{"compound": "Zr3V3C5N", "space_group": "#123", "system": "on the lattice of Ti3V3C5N", "method": "PBEsol+DMFT", "electronic heat capacity coefficient γ [mJ/(mol K²)]": 16.69}